{"compound": "Pa3As4", "space_group": "I-43d", "method": "DFT-r2SCAN", "cell volume [Å³]": 636.2, "number of atoms in the cell": 28}
{"compound": "tetragonal SrCdZnSi2", "space_group": "#119", "method": "SevenNet-l3i5 (machine-learned potential)", "cell volume (10 atoms) [Å³]": 212.3, "volume per atom [Å³]": 21.23}
{"compound": "Mo2Ru3Ni", "space_group": "P3m1", "method": "HISS", "cell volume [Å³]": 80.37, "number of formula units Z": 1}
{"compound": "CoCu2", "space_group": "C2/m", "method": "DFT-PBE", "cell volume (12 atoms) [Å³]": 140.3}
{"compound": "triclinic K2PS5", "space_group": "#2", "method": "r2SCAN+rVV10", "cell volume (Z = 2) [Å³]": 419.5, "volume per atom [Å³]": 26.22}
{"compound": "tetragonal Ca2Ag2In", "space_group": "#127", "method": "DFT-r2SCAN", "cell volume [Å³]": 250.6, "number of atoms in the cell": 10}
{"compound": "Dy2S3", "space_group": "Pnma", "method": "DFT-r2SCAN", "cell volume (20 atoms) [Å³]": 429.0}
{"compound": "monoclinic Cs2TaS3", "space_group": "#12", "method": "r2SCAN+rVV10", "cell volume (24 atoms) [Å³]": 744.5}
{"compound": "orthorhombic CdGeCS", "space_group": "#25", "method": "rev-vdW-DF2", "cell volume (Z = 1) [Å³]": 72.26}
{"compound": "trigonal NaTh2S3", "space_group": "#164", "method": "DFT-r2SCAN", "cell volume [Å³]": 142.9, "number of formula units Z": 1}
{"compound": "rhombohedral (H3O)Cl", "space_group": "#160", "method": "r2SCAN+D4", "cell volume (hexagonal axes, Z = 3) [Å³]": 168.5, "volume per atom [Å³]": 11.23}
{"compound": "rhombohedral Al2O3", "space_group": "#148", "method": "DFT-r2SCAN", "cell volume (hexagonal axes) [Å³]": 526.2, "number of atoms in the cell": 60}
{"compound": "D022 TiAl3", "space_group": "#139", "method": "DFT-r2SCAN", "cell volume (8 atoms) [Å³]": 125.2, "volume per atom [Å³]": 15.65}
{"compound": "tetragonal Sr2InGe2", "space_group": "#127", "method": "DFT-r2SCAN", "cell volume [Å³]": 273.5, "number of atoms in the cell": 10}
{"compound": "rhombohedral CuIn", "space_group": "#166", "method": "MACE-MPA-0 (machine-learned potential)", "cell volume (hexagonal axes) [Å³]": 111.5, "number of formula units Z": 3, "volume per atom [Å³]": 18.59}
{"compound": "C4H6Cl10Si4", "space_group": "P-1", "method": "PET-OMAD-S+D3(BJ) (machine-learned potential)", "cell volume (24 atoms) [Å³]": 425.1}
{"compound": "trigonal RaZnPH", "space_group": "#156", "method": "DFT-r2SCAN", "cell volume (4 atoms) [Å³]": 83.24}
{"compound": "rhombohedral V2CoNiSi2", "space_group": "#160", "method": "SCAN", "cell volume (hexagonal axes) [Å³]": 235.6, "number of atoms in the cell": 18}
{"compound": "tetragonal Zn4S3Se", "space_group": "#139", "method": "DFT-PBEsol", "cell volume [Å³]": 262.9, "number of formula units Z": 2}
{"compound": "Rb3Na2Os2O11", "space_group": "P1", "method": "DFT-r2SCAN", "cell volume [Å³]": 310.0, "number of atoms in the cell": 18}
{"compound": "cubic CrGa4", "space_group": "#229", "method": "MACE-MPA-0 (machine-learned potential)", "cell volume [Å³]": 183.5, "number of atoms in the cell": 10, "volume per atom [Å³]": 18.35}
{"compound": "C4H10N4O2", "space_group": "P-1", "method": "rVV10", "remark": "doubtful: the cell isn't fully relaxed", "cell volume (40 atoms) [Å³]": 330.7}
{"compound": "delafossite LaCuO2", "method": "PET-OMat-S (machine-learned potential)", "cell volume (hexagonal axes, 12 atoms) [Å³]": 219.3}
{"compound": "tetragonal CaPdAl6", "space_group": "#123", "method": "WC", "cell volume [Å³]": 153.4, "number of formula units Z": 1}
{"compound": "monoclinic HgCd2STe2", "space_group": "#5", "method": "DFT-r2SCAN", "cell volume [Å³]": 341.5, "number of formula units Z": 2}
{"compound": "WReO6", "space_group": "P4/mbm", "method": "PET-OMAD-S (machine-learned potential)", "cell volume [Å³]": 213.5, "number of atoms in the cell": 16, "volume per atom [Å³]": 13.35}
{"compound": "Np3Pd2BiAs2", "space_group": "R-3m", "method": "DFT-PBE", "cell volume (hexagonal axes) [Å³]": 569.8, "number of formula units Z": 3}
{"compound": "VCrC", "space_group": "P3m1", "method": "DFT-HSE06", "remark": "doubtful: the cells may be in different spin or electronic states, so their differences needn't come from the stated change", "cell volume (Z = 1) [Å³]": 29.65, "volume per atom [Å³]": 9.883}
{"compound": "Heusler LiNi2Sn", "method": "DFT-PBEsol", "cell volume [Å³]": 207.4, "number of formula units Z": 4}
{"compound": "tetragonal Ti6Nb4CoPd", "space_group": "#139", "method": "DFT (LDA)", "cell volume [Å³]": 370.7, "number of atoms in the cell": 24}
{"compound": "monoclinic LaCuS2", "space_group": "#14", "method": "DFT-PBEsol", "cell volume (Z = 4) [Å³]": 318.4}
{"compound": "Hg5Se2Te3", "space_group": "R3m", "method": "PET-OMAD-S+D3(BJ) (machine-learned potential)", "cell volume (hexagonal axes) [Å³]": 933.2, "number of formula units Z": 3}